Computed values

Formula	Space group	Theory	Result
Ga4P3N	Amm2	MACE-MPA-0 (machine-learned potential)	cell volume (Z = 2) 294.5 Å³
Rb3Sr2PuO6	C2/m	r²SCAN+U	conventional cell volume 446.6 Å³; number of formula units Z 2; volume per atom 18.61 Å³
CoPd	Pm-3m	PET-OMat-S (machine-learned potential)	volume of the unit cell 26.85 Å³; number of formula units Z 1
chromium(III) vanadate	Cmmm	GGA-PBE	cell volume V 117.5 Å³; number of formula units Z 2
BaSrAlNbO6	F-43m	r²SCAN	cell volume (40 atoms) 490.3 Å³; volume per atom 12.26 Å³
Cs2Li2TiO4	P-1	r²SCAN	cell volume 307.1 Å³; number of atoms in the cell 18
MgBiO3	R-3	SevenNet-0 (machine-learned potential)	volume of the unit cell (hexagonal axes, 30 atoms) 419.5 Å³; volume per atom 13.98 Å³
HfZnBi	I4/mmm	r²SCAN	unit cell volume 268.0 Å³; number of atoms in the cell 12
Ag3Zn	Pm-3m	PET-OMat-S (machine-learned potential)	unit-cell volume (Z = 1) 68.19 Å³
LuIn3	Pm-3m	GGA-PBE	cell volume (4 atoms) 98.87 Å³; volume per atom 24.72 Å³
SrCr2V2O8	P1	PBE+U	cell volume V 168.9 Å³; number of atoms in the cell 13
MgS	F-43m	GGA-PBEsol	unit cell volume (8 atoms) 180.3 Å³; volume per atom 22.54 Å³
AgZn4S4Cl	P213	r²SCAN+rVV10	unit cell volume (40 atoms) 797.2 Å³
Cr(NH3)2F3	C2/m	r²SCAN+U+rVV10	volume of the unit cell 194.2 Å³; number of atoms in the cell 24
Cu4Zn2Sn2Se7S	P1	r²SCAN0	unit cell volume 362.2 Å³; number of formula units Z 1; volume per atom 22.63 Å³
LaAuGe	P63mc	r²SCAN	volume of the unit cell (Z = 2) 143.5 Å³; volume per atom 23.92 Å³